{"compound": "intermetallic LaMgPd", "space_group": "#189", "method": "r2SCAN meta-GGA", "vibrational contribution to the entropy at 50 K [J/(mol K)]": 21.6, "vibrational contribution to the entropy at 100 K [J/(mol K)]": 53.7, "vibrational contribution to the entropy at 200 K [J/(mol K)]": 98.1, "vibrational contribution to the entropy at 298 K [J/(mol K)]": 126.3, "vibrational contribution to the entropy at 600 K [J/(mol K)]": 177.6, "vibrational contribution to the entropy at 1000 K [J/(mol K)]": 215.4}
{"compound": "RbZn4As2P", "space_group": "#123", "method": "r2SCAN meta-GGA", "vibrational contribution to the entropy at 50 K [J/(mol K)]": 52.0, "vibrational contribution to the entropy at 100 K [J/(mol K)]": 132.8, "vibrational contribution to the entropy at 200 K [J/(mol K)]": 248.0, "vibrational contribution to the entropy at 298 K [J/(mol K)]": 322.4, "vibrational contribution to the entropy at 600 K [J/(mol K)]": 459.2, "vibrational contribution to the entropy at 1000 K [J/(mol K)]": 560.0}
{"compound": "intermetallic Sc3RhZn", "space_group": "#63", "method": "r2SCAN meta-GGA", "energy above the convex hull [meV atom⁻¹]": 63, "atomisation energy per atom [eV per atom]": 4.34, "Fermi-level density of states [per eV per atom]": 0.70, "Sommerfeld parameter γ from the bare DOS at E_F [mJ/(mol K²)]": 8.30, "density ρ [g/cm³]": 5.29}
{"compound": "YRuCo2Ga4", "space_group": "R-3m", "method": "PBEsol+DMFT", "linear specific heat coefficient γ [mJ/(mol K²)]": 11.464}
{"compound": "2H-AgAlO2", "method": "DFT (PBEsol)", "S(298.15 K) [J/(mol K)]": 72.12}
{"compound": "intermetallic Ta3Ru", "space_group": "#223", "method": "DFT (PBEsol)", "lowest optical phonon frequency at Γ (imaginary shown as negative) [cm^-1]": 99.41, "average linear CTE at room temperature [10⁻⁶/K]": 5.543, "Gruneisen gamma at room temperature": 1.708, "Cp (300 K) [J/(mol K)]": 97.92, "S(298.15 K) [J/(mol K)]": 142.76}
{"compound": "VSb2Se4", "space_group": "#12", "method": "r2SCAN+rVV10", "isochoric heat capacity C_V at T = 50 K [J/(mol K)]": 69.3, "isochoric heat capacity C_V at T = 100 K [J/(mol K)]": 126.7, "isochoric heat capacity C_V at T = 200 K [J/(mol K)]": 159.6, "isochoric heat capacity C_V at T = 298 K [J/(mol K)]": 167.3, "isochoric heat capacity C_V at T = 600 K [J/(mol K)]": 172.9, "isochoric heat capacity C_V at T = 1000 K [J/(mol K)]": 174.3}
{"compound": "barium tin oxide BaSn2O5", "space_group": "#65", "method": "PET-MAD, harmonic, at constant volume, on a structure that the potential relaxed and DFT didn't", "harmonic vibrational heat capacity at T = 298 K using a machine-learning force field (MLFF) [J/(mol K)]": 159.2}